DFT results

r2SCAN predicts that WGaSi (#129) has a unit cell volume (78 atoms) of 1195 Å³. PET-OMAD-S (machine-learned potential) predicts that CrWN$_2$ (#25) has a unit cell volume of 36.20 Å³ and a number of atoms in the cell of 4. PBEsol predicts that Y$_4$PdAu$_2$Zn (#166) has a unit cell volume (hexagonal axes) of 524.8 Å³ and a number of atoms in the cell of 24. PET-OMAD-S (machine-learned potential) gives CdZn$_2$SeTe$_2$ (#119) a unit cell volume of 335.4 Å³ and a number of atoms in the cell of 12. r2SCAN predicts that rutile-type calcium chloride has a unit cell volume (Z = 2) of 171.1 Å³. r2SCAN gives MgPd2Au3 (P-1) a unit cell volume (Z = 2) of 197.4 Å³. HSE06 predicts that WTa$_5$Al$_2$ (#115) has a unit cell volume (Z = 1) of 136.1 Å³. MACE-MPA-0 (machine-learned potential) predicts that HfSnSi$_2$O$_8$ (#71) has a unit cell volume (24 atoms) of 245.1 Å³.